DFT results

| formula | space group | functional | result |
|---|---|---|---|
| monoclinic SiSe2 | C2/c, #15 | HSE06+D3 | conventional cell volume (Z = 16) 1226 Å³ |
| orthorhombic SrGe | Pnma, #62 | r²SCAN | conventional cell volume (8 atoms) 229.1 Å³ |
| GaAl3N4 | Pmn21 | r²SCAN | conventional cell volume 170.2 Å³; number of atoms in the cell 16; volume per atom 10.64 Å³ |
| tetragonal CaHgZn2Te4 | I-4, #82 | r²SCAN | conventional cell volume 540.6 Å³; number of formula units Z 2 |
| Fr2AgPS4 | P-1 | r2SCAN+rVV10 | conventional cell volume (Z = 2) 477.3 Å³ |
| tetragonal CaPtP | I4_1md, #109 | PBEsol | conventional cell volume 229.7 Å³; number of atoms in the cell 12 |
| rhombohedral Na2SnWO6 | R-3, #148 | PET-OMAD-S (machine-learned potential) | conventional cell volume (hexagonal axes, 30 atoms) 353.1 Å³ |
| monoclinic NaVWO6 | Cc, #9 | r²SCAN | conventional cell volume 525.6 Å³; number of atoms in the cell 36 |
| CdGa4P4Se | R3m | PBEsol | conventional cell volume (hexagonal axes) 642.8 Å³; number of formula units Z 3 |
| TaNbN2 | P-6 | PET-OMat-S (machine-learned potential) | conventional cell volume 139.9 Å³; number of formula units Z 3; volume per atom 11.66 Å³ |
| tetragonal Zr2CuAs4 | P-4m2, #115 | r²SCAN | conventional cell volume (Z = 1) 129.7 Å³ |
| orthorhombic MgCdSi2As4 | P222_1, #17 | r2SCAN+rVV10 | conventional cell volume 374.9 Å³; number of formula units Z 2 |
| BaSc3O5 | Cmcm | r²SCAN | conventional cell volume (Z = 4) 467.6 Å³ |
| monoclinic V5Mo7 | C2/m, #12 | PET-OMAD-S (machine-learned potential) | conventional cell volume (Z = 2) 343.0 Å³ |
| orthorhombic SrGe6N8 | Imm2, #44 | r²SCAN | conventional cell volume (30 atoms) 408.0 Å³ |
| NaTl-type NaIn | - | PBE+D3(BJ) | conventional cell volume (Z = 8) 381.5 Å³; volume per atom 23.84 Å³ |
| tetragonal La2Si2O7 | P4_32_12, #96 | r²SCAN | conventional cell volume (44 atoms) 612.2 Å³ |
| orthorhombic Sc4PAsSb2 | Imma, #74 | r²SCAN | conventional cell volume 721.4 Å³; number of formula units Z 4 |
| orthorhombic GaAlP2 | Pmm2, #25 | GFN1-xTB (tight binding) | conventional cell volume 263.4 Å³; number of formula units Z 3 |
| cubic CaZrRhAl | F-43m, #216 | B3LYP | conventional cell volume 301.2 Å³; number of formula units Z 4 |
| orthorhombic MoSO6 | Pmn2_1, #31 | LDA | conventional cell volume 202.4 Å³; number of formula units Z 2 |
| tetragonal Cs2NiCl5 | P4/mmm, #123 | r2SCAN+U+rVV10 | conventional cell volume (8 atoms) 248.9 Å³; volume per atom 31.11 Å³ |
| Sr4SnTe5 | I4/mmm | r2SCAN+rVV10 | conventional cell volume 722.0 Å³; number of atoms in the cell 20 |
| orthorhombic MgCdS2 | Pna2_1, #33 | r2SCAN+rVV10 | conventional cell volume 379.5 Å³; number of formula units Z 4 |